Computed values

r2SCAN+rVV10 run on monoclinic AgBiGe2Se6 in C2/c, #15 finished: n-type DOS effective mass = 0.66 m_0, conduction-band effective DOS at 300 K = 1.3e+19 cm⁻³, energy separation to the next conduction band = 0.67 eV, hole effective mass m_p* = 0.60 m_0, density-of-states mass m_d* for holes = 0.61 m_0, N_v at 300 K = 1.2e+19 cm⁻³
HSE06 run on rhombohedral yttrium tin sulfide Y2SnS in R-3m, #166 finished: calculated energy gap = 0.00 eV
r2SCAN+rVV10 run on monoclinic C10H12Cu2N10O2 in P21/c, #14 finished: hole effective mass at 2° from the c axis = 11 m_0, hole effective mass along the b axis = 34 m_0
r2SCAN+rVV10 with HSE06 band edges run on BaThBr6 in Pmma, Y on Th's site, in the growth that favours it most (remark: further charges may be stable) finished: defect formation energy E^f for a mid-gap Fermi level = 0.58 eV
r2SCAN run on tetragonal KNaGdNbO5 in P4/nmm, #129 finished: net magnetization = 0.78 μ_B/atom
r2SCAN run on La2Pt2GeAs in P-6m2 finished: average net Bader charge per La atom = 1.69 e, average net Bader charge per Pt atom = -1.17 e, average net Bader charge per Ge atom = -0.39 e, average net Bader charge per As atom = -0.65 e
r2SCAN with HSE06 band edges run on tetragonal Zn2SeS in P-4m2, #115, vacant zinc site finished: 0–0 transition energy for electron capture starting from charge state -1 = 1.48 eV, relaxation energy for electron capture in charge state -1 = 0.34 eV, mean phonon energy of the q → q − 1 electron-capture transition with q = -1 = 22 meV, lower bound on the Huang–Rhys factor S for electron capture in charge state -1 = 15.2, classical electron capture barrier for charge state -1 = 0.98 eV, emission maximum assuming radiative electron capture by a center of charge -1 = 1.15 eV
r2SCAN run on Sc2RuPt in Fm-3m finished: perceptual lightness L* = 72, CIELAB a* = 10, CIELAB b* = 9, C* = 13
r2SCAN+rVV10 run on PtRh2Se5 in C2/m finished: crystal density = 8.58 g/cm3, formation energy ΔE_cp relative to the most competing phases = 24 meV/atom, cohesive energy (E_coh) = 4.38 eV per atom, D(E_F) = 0.30 per eV per atom
r2SCAN+rVV10 run on Mg(0001) deposited on Zr3Ge(110) finished: work per unit area to separate the interface into two free surfaces = 2.22 J m-2, closest atomic contact across the interface = 3.01 angstrom, Φ(Mg) − Φ(Zr3Ge) = 0.136 eV
r2SCAN-L run on trigonal scandium cobalt zinc germanide ScCo2ZnGe2 in P-3m1, #164, nickel at the cobalt position, sublattice concentration 1/12 finished: DOS near E_F (about ±0.4 eV) = 0.657 states/eV per atom
BEEF-vdW run on B2 LaIn finished: volume per atom = 31.6 Å³/atom